Computed values

1. SrSmCuSe2S [Cmcm]: DFT-r2SCAN unit cell volume 575.5 Å³, number of atoms in the cell 24
2. WC-type TaC [P-6m2, no. 187]: DFT-PBEsol unit-cell volume (Z = 1) 22.68 Å³
3. Cs4CdHgTe4 [I222, no. 23]: DFT-HSE06 unit cell volume 936.6 Å³, number of formula units Z 2
4. Y5Ag2Sb [I4/mcm, no. 140]: DFT-r2SCAN unit cell volume (Z = 4) 860.5 Å³
5. VTaNbN3 [P3m1, no. 156]: DFT-PBEsol unit cell volume (6 atoms) 59.16 Å³
6. In3GaSe3S [R3m]: rVV10 volume of the conventional unit cell (hexagonal axes) 685.0 Å³, number of formula units Z 3
7. RaEuCuFeO5 [P4mm, no. 99]: r²SCAN+U cell volume V (9 atoms) 121.3 Å³
8. Tl2Mn2O7 [Fd-3m, no. 227]: DFT-r2SCAN unit cell volume 971.5 Å³, number of atoms in the cell 88